Calculations on cubic Tm4Ag7In5 (space group P-43m) with PBE yield a conventional cell volume (Z = 1) of 342.2 Å³.
With PET-OMat-S (machine-learned potential), we obtain for Sb4Bi3Cl3 (space group C2/m) a conventional cell volume (Z = 2) of 674.4 Å³.
Calculations on orthorhombic Y3Ni7B2 (space group Cmmm) with r2SCAN yield a conventional cell volume of 323.5 Å³, a number of formula units Z of 2 and a volume per atom of 13.48 Å³.
With r2SCAN+D3(BJ), we obtain for tetragonal ordered AlP0.5Sb0.5 (space group P4/mmm) a conventional cell volume of 78.60 Å³ and a number of atoms in the cell of 4.
Calculations on triclinic CoSn2O6 (space group P-1) with r2SCAN+U+rVV10 yield a conventional cell volume (Z = 8) of 821.5 Å³.
With LDA, we obtain for cubic TiS2 (space group Fd-3m) a conventional cell volume of 861.3 Å³ and a number of formula units Z of 16.
Calculations on orthorhombic GeSe (space group Pmn21) with r2SCAN+D4 yield a conventional cell volume of 95.12 Å³, a number of formula units Z of 2 and a volume per atom of 23.78 Å³.
With PET-OMAD-S (machine-learned potential), we obtain for monoclinic Sc2AlN3 (space group C2/m) a conventional cell volume of 246.3 Å³ and a number of formula units Z of 4.